Computed values

Q: What does PET-OMAD-S (machine-learned potential) give for beta-SiC?
A: The unit cell volume is 82.76 Å³ and the number of atoms in the cell is 8.

Q: What does HSEsol give for cubic PdSn<sub>2</sub> in Fm-3m?
A: The volume of the unit cell (Z = 4) is 262.4 Å³.

Task: estimate the r2SCAN+rVV10 result for 1T-TiS<sub>2</sub> in P-3m1.
Answer: unit cell volume 57.84 Å³ and number of formula units Z 1

Task: estimate the vdW-DF3-opt2 result for AlBN2 in P3m1.
Answer: unit cell volume 33.30 Å³ and number of formula units Z 1

Task: estimate the DFT (PBEsol) result for rhombohedral YSc<sub>2</sub>In<sub>2</sub>N<sub>5</sub> in R-3m.
Answer: unit cell volume (hexagonal axes, Z = 3) 370.4 Å³ and volume per atom 12.35 Å³

Q: What does vdW-DF2 give for rhombohedral CdZn<sub>4</sub>S<sub>3</sub>Se<sub>2</sub> in R3m?
A: The cell volume (hexagonal axes) is 734.0 Å³ and the number of formula units Z is 3.

Q: What does DFT (r2SCAN) give for LiTmTa5 in P63/mmc?
A: The unit-cell volume (14 atoms) is 261.4 Å³.

Q: What does DFT (PBEsol) give for Al4As4GaInSb2 in C2/m?
A: The unit cell volume (24 atoms) is 498.5 Å³.

Q: What does mBEEF give for Zr6InGa in Pm-3?
A: The unit cell volume is 170.9 Å³, the number of atoms in the cell is 8 and the volume per atom is 21.37 Å³.

Task: estimate the SCAN result for cubic NbTa<sub>2</sub> in Fd-3m.
Answer: unit cell volume 443.1 Å³, number of atoms in the cell 24 and volume per atom 18.46 Å³

Q: What does DFT (r2SCAN) give for tetragonal Sc<sub>2</sub>TiRu<sub>5</sub>Si<sub>2</sub> in P4/mbm?
A: The unit cell volume (20 atoms) is 299.4 Å³.

Q: What does hybrid DFT (HSE06) give for rhombohedral RbLaO<sub>2</sub> in R-3m?
A: The unit-cell volume (hexagonal axes, 12 atoms) is 236.9 Å³.

Task: estimate the DFT (r2SCAN) result for Zn2ZrGeN4 in Cm.
Answer: cell volume 569.3 Å³ and number of atoms in the cell 48

Task: estimate the r2SCAN+U result for MnB4O7 in Cmcm.
Answer: volume of the unit cell (48 atoms) 375.8 Å³ and volume per atom 7.830 Å³

Q: What does mBEEF give for CrPd4 in I4/m (remark: not the ground state)?
A: The unit cell volume (Z = 2) is 146.5 Å³ and the volume per atom is 14.65 Å³.

Task: estimate the DFT (PBEsol) result for Ta3NbN4 in Imm2.
Answer: volume of the conventional unit cell 170.4 Å³ and number of atoms in the cell 16

Q: What does DFT (r2SCAN) give for cubic Ta<sub>3</sub>Pt<sub>2</sub>N in P4<sub>1</sub>32?
A: The cell volume is 344.4 Å³ and the number of atoms in the cell is 24.

Task: estimate the DFT (r2SCAN) result for tetragonal CsLuSi<sub>4</sub>Te<sub>10</sub> in I-4.
Answer: unit cell volume 1548 Å³ and number of formula units Z 2

Task: estimate the DFT (r2SCAN) result for CsCl-type PdLi in Pm-3m.
Answer: conventional cell volume (2 atoms) 25.92 Å³

Q: What does PET-MAD-S 1.6 (machine-learned potential) give for trigonal WNbC in P-3m1?
A: The conventional cell volume is 79.40 Å³ and the number of atoms in the cell is 6.

Q: What does r2SCAN+rVV10 give for monoclinic Au<sub>3</sub>InBi in Cc?
A: The unit cell volume is 446.0 Å³ and the number of atoms in the cell is 20.

Task: estimate the DFT (PBE) result for CoFeO3 in R-3.
Answer: unit-cell volume (hexagonal axes) 284.7 Å³ and number of formula units Z 6

Task: estimate the SCAN result for tetragonal SnS<sub>2</sub> in P4<sub>2</sub>/mnm.
Answer: volume of the unit cell (6 atoms) 140.3 Å³

Task: estimate the BEEF-vdW result for tetragonal Sc<sub>4</sub>AsSe<sub>4</sub> in I4/m.
Answer: unit-cell volume 413.1 Å³ and number of atoms in the cell 18

Q: What does DFT (PBE) give for monoclinic Ti<sub>2</sub>AlN<sub>3</sub> in C2/m?
A: The unit cell volume (24 atoms) is 223.0 Å³.

Q: What does r2SCAN+rVV10 give for spinel MgSc2Se4 in Fd-3m?
A: The unit cell volume is 1380 Å³ and the number of formula units Z is 8.

Q: What does DFT (PBEsol) give for trigonal Ga<sub>6</sub>NP<sub>4</sub>As in P3m1?
A: The cell volume (12 atoms) is 228.4 Å³.

Task: estimate the hybrid DFT (HSE06) result for orthorhombic Co<sub>4</sub>HfNbSi<sub>4</sub> in Cmmm.
Answer: unit-cell volume 253.5 Å³, number of atoms in the cell 20 and volume per atom 12.67 Å³

Task: estimate the DFT (r2SCAN) result for tetragonal Pd<sub>4</sub>CuGaP in P4/mmm.
Answer: unit-cell volume 100.6 Å³ and number of formula units Z 1

Q: What does DFT (PBEsol) give for tetragonal KScTi<sub>2</sub>O<sub>6</sub> in I-42m?
A: The unit cell volume is 217.9 Å³ and the number of atoms in the cell is 20.

Task: estimate the DFT (PBE) result for rhombohedral TiSiO<sub>4</sub> in R-3m.
Answer: unit-cell volume (hexagonal axes) 752.6 Å³ and number of atoms in the cell 36

Task: estimate the SevenNet-l3i5 (machine-learned potential) result for monoclinic Ba<sub>2</sub>LaNbO<sub>6</sub> in C2/m.
Answer: volume of the conventional unit cell 333.4 Å³ and number of formula units Z 2